First-principles data

Compound	Space group	System	Theory	Theoretical Eg [eV]
HfZr3S8	P2/m, monoclinic	2D sheet, 2 monolayers	rVV10	1.14
Sc2TlS	R-3m	-	r²SCAN	0.00
Ni2Cu3Al	Cmmm, orthorhombic	-	r²SCAN	0.00
hexagonal Mg3BN3	-	+1.6% (10-10) biaxial strain, out-of-plane dimension fixed	HSE06	2.56
Y8Si5C	I-4, tetragonal	(001)-plane biaxial strain: -1.2%	HSE06	0.00
W17O47	P2/m	-	r²SCAN	0.00
Y3AgN	Pm-3m, cubic	-	HSE06	0.00
Ba3NiON2	P4/mmm, tetragonal	-	HSE06	1.96
orthorhombic Lu2W3O12	-	-	HSE06	6.23
NaLi2Sb	Fm-3m	-	MS2	1.00
ScGeS	P4/nmm, tetragonal	constrained to the YGeS lattice	rev-vdW-DF2	0.00
Co2RhNi2Al5	Amm2, orthorhombic	(010)-plane biaxial strain: +0.5%	PBEsol	0.00
β-GdH2	-	-	r²SCAN	0.00
Ag2SiSe2Te	Cmc21, orthorhombic	-	r²SCAN	1.08
double perovskite Ca2LuNbO6	-	-	r²SCAN	3.79
La4N2Br	R-3m, rhombohedral	-	HSE06	0.00